{"formula": "a-MoTa (atomic ratio Mo:Ta = 58:42)", "xc": "r²SCAN", "remark": "a learned potential made the glass", "material density [g/cm^3]": 12.754, "average coordination number Z": 12.903, "mean bond length [Å]": 2.946, "energy of formation ΔE_f [eV atom⁻¹]": 0.205}
{"formula": "non-crystalline GeAsTe (atomic ratio Ge:As:Te = 38:31:31)", "xc": "r2SCAN+rVV10", "remark": "a learned potential made the glass", "material density [g/cm^3]": 5.26}